{"compound": "RbLi2YF6", "space_group": "P4/n, No. 85", "method": "PBE", "volume of the conventional unit cell (Z = 2) [Å³]": 276.6, "volume per atom [Å³]": 13.83}
{"compound": "V3As2", "space_group": "P4/m", "method": "PBEsol", "volume of the conventional unit cell (Z = 4) [Å³]": 282.2}
{"compound": "CoPN2", "space_group": "Fdd2, No. 43", "method": "r²SCAN", "volume of the conventional unit cell [Å³]": 303.0, "number of formula units Z": 8}
{"compound": "Ni6SbAs", "space_group": "Cmmm", "method": "r²SCAN", "volume of the conventional unit cell [Å³]": 190.4, "number of formula units Z": 2}
{"compound": "PbHgTe2", "space_group": "R-3m", "method": "PBEsol", "volume of the conventional unit cell (hexagonal axes) [Å³]": 360.8, "number of atoms in the cell": 12}
{"compound": "AuAl", "space_group": "P4/nmm, No. 129", "method": "PBEsol", "volume of the conventional unit cell (Z = 2) [Å³]": 65.95}
{"compound": "HfTiAsP", "space_group": "P-3m1, No. 164", "method": "PBEsol", "volume of the conventional unit cell [Å³]": 136.2, "number of formula units Z": 2}
{"compound": "rocksalt LiI", "method": "PBE", "volume of the conventional unit cell [Å³]": 221.3, "number of formula units Z": 4}
{"compound": "KLuS2", "space_group": "P-3m1", "method": "PET-MAD-S 1.6 (machine-learned potential)", "volume of the conventional unit cell (Z = 1) [Å³]": 99.64, "volume per atom [Å³]": 24.91}
{"compound": "ordered W0.5Mo0.5Pt", "space_group": "P4/mmm, No. 123", "method": "PBEsol", "volume of the conventional unit cell [Å³]": 60.04, "number of atoms in the cell": 4}
{"compound": "strontiofluorite (SrF2)", "method": "r²SCAN", "volume of the conventional unit cell (12 atoms) [Å³]": 194.8, "volume per atom [Å³]": 16.23}
{"compound": "Cs2AgPdI5", "space_group": "P4/mmm", "method": "r2SCAN+rVV10", "volume of the conventional unit cell [Å³]": 366.3, "number of formula units Z": 1}